We ran r²SCAN on Au4 Ge2 Zr3 (No. 189) and found that its L* is 77, its CIELAB a* is -1, its CIE b* is -2 and its chroma C* is 2.